Simulation summary

Q: What does r2SCAN give for YMg11Cu (No. 12) (remark: metallic, and in good metals electrons carry most of the heat)?
A: The Pugh ratio (K/G) is 1.39, the longitudinal wave velocity is 6.03 km s⁻¹, the shear-wave speed cs is 3.65 km s⁻¹, the average speed of sound is 4.03 km s⁻¹, the TD is 428 K and the minimum lattice thermal conductivity is 0.94 W/(m·K).

Q: What does r2SCAN give for La2RhCuGe4 (No. 38) (remark: metallic, and in good metals electrons carry most of the heat)?
A: The Pugh ratio (K/G) is 2.14, the longitudinal wave velocity is 4.58 km s⁻¹, the shear-wave speed cs is 2.46 km s⁻¹, the average speed of sound is 2.74 km s⁻¹, the TD is 299 K and the minimum lattice thermal conductivity is 0.71 W/(m·K).

Task: estimate the r2SCAN+U result for Sr2NiTaO6 (No. 225) (remark: metallic, and in good metals electrons carry most of the heat).
Answer: Pugh ratio (K/G) 2.33, longitudinal wave velocity 5.99 km s⁻¹, shear-wave speed cs 3.13 km s⁻¹, average speed of sound 3.50 km s⁻¹, TD 454 K and minimum lattice thermal conductivity 1.3 W/(m·K)

Task: estimate the r2SCAN result for Sr3Pt8In (R3m) (remark: metallic, and in good metals electrons carry most of the heat).
Answer: Pugh ratio (K/G) 2.63, longitudinal wave velocity 3.88 km s⁻¹, shear-wave speed cs 1.95 km s⁻¹, average speed of sound 2.18 km s⁻¹, TD 242 K and minimum lattice thermal conductivity 0.60 W/(m·K)

Task: estimate the r2SCAN+rVV10 result for Ba2P2S6 (No. 14).
Answer: Pugh ratio (K/G) 1.96, longitudinal wave velocity 3.74 km s⁻¹, shear-wave speed cs 2.06 km s⁻¹, average speed of sound 2.29 km s⁻¹, TD 232 K and minimum lattice thermal conductivity 0.50 W/(m·K)

Task: estimate the r2SCAN result for RuRh5Pd2 (No. 139) (remark: metallic, and in good metals electrons carry most of the heat).
Answer: Pugh ratio (K/G) 1.97, longitudinal wave velocity 5.90 km s⁻¹, shear-wave speed cs 3.25 km s⁻¹, average speed of sound 3.62 km s⁻¹, TD 447 K and minimum lattice thermal conductivity 1.2 W/(m·K)

Q: What does r2SCAN give for Sr2Ag12Zn5 (No. 166) (remark: metallic, and in good metals electrons carry most of the heat)?
A: The Pugh ratio (K/G) is 3.53, the longitudinal wave velocity is 3.62 km s⁻¹, the shear-wave speed cs is 1.64 km s⁻¹, the average speed of sound is 1.85 km s⁻¹, the TD is 206 K and the minimum lattice thermal conductivity is 0.54 W/(m·K).

Task: estimate the r2SCAN result for Ni3Rh3Ga2 (No. 47) (remark: metallic, and in good metals electrons carry most of the heat).
Answer: Pugh ratio (K/G) 2.90, longitudinal wave velocity 5.44 km s⁻¹, shear-wave speed cs 2.64 km s⁻¹, average speed of sound 2.97 km s⁻¹, TD 380 K and minimum lattice thermal conductivity 1.1 W/(m·K)

Q: What does r2SCAN give for MgSn2F6 (No. 14)?
A: The Pugh ratio (K/G) is 1.28, the longitudinal wave velocity is 2.34 km s⁻¹, the shear-wave speed cs is 1.45 km s⁻¹, the average speed of sound is 1.60 km s⁻¹, the TD is 179 K and the minimum lattice thermal conductivity is 0.42 W/(m·K).

Q: What does r2SCAN give for Ca2GaIrO6 (No. 12)?
A: The Pugh ratio (K/G) is 2.81, the longitudinal wave velocity is 6.48 km s⁻¹, the shear-wave speed cs is 3.18 km s⁻¹, the average speed of sound is 3.57 km s⁻¹, the TD is 475 K and the minimum lattice thermal conductivity is 1.4 W/(m·K).

Q: What does r2SCAN give for Sc6NiCu5 (No. 65) (remark: metallic, and in good metals electrons carry most of the heat)?
A: The Pugh ratio (K/G) is 2.23, the longitudinal wave velocity is 5.44 km s⁻¹, the shear-wave speed cs is 2.88 km s⁻¹, the average speed of sound is 3.22 km s⁻¹, the TD is 375 K and the minimum lattice thermal conductivity is 0.95 W/(m·K).

Task: estimate the r2SCAN result for Mn3N (P6322) (remark: metallic, and in good metals electrons carry most of the heat).
Answer: Pugh ratio (K/G) 1.19, longitudinal wave velocity 5.57 km s⁻¹, shear-wave speed cs 3.51 km s⁻¹, average speed of sound 3.86 km s⁻¹, TD 504 K and minimum lattice thermal conductivity 1.3 W/(m·K)

Q: What does r2SCAN give for Zr2FeNi3 (No. 166) (remark: metallic, and in good metals electrons carry most of the heat)?
A: The Pugh ratio (K/G) is 2.05, the longitudinal wave velocity is 5.69 km s⁻¹, the shear-wave speed cs is 3.09 km s⁻¹, the average speed of sound is 3.45 km s⁻¹, the TD is 424 K and the minimum lattice thermal conductivity is 1.1 W/(m·K).

Task: estimate the r2SCAN result for BaAg2Zn2 (No. 139) (remark: metallic, and in good metals electrons carry most of the heat).
Answer: Pugh ratio (K/G) 3.41, longitudinal wave velocity 3.19 km s⁻¹, shear-wave speed cs 1.47 km s⁻¹, average speed of sound 1.65 km s⁻¹, TD 172 K and minimum lattice thermal conductivity 0.42 W/(m·K)

Q: What does r2SCAN+rVV10 give for RbBrCl2 (No. 166)?
A: The Pugh ratio (K/G) is 2.08, the longitudinal wave velocity is 2.91 km s⁻¹, the shear-wave speed cs is 1.58 km s⁻¹, the average speed of sound is 1.76 km s⁻¹, the TD is 170 K and the minimum lattice thermal conductivity is 0.36 W/(m·K).

Q: What does r2SCAN give for BaV2SiO8 (C2/m)?
A: The Pugh ratio (K/G) is 1.67, the longitudinal wave velocity is 5.55 km s⁻¹, the shear-wave speed cs is 3.20 km s⁻¹, the average speed of sound is 3.56 km s⁻¹, the TD is 438 K and the minimum lattice thermal conductivity is 1.1 W/(m·K).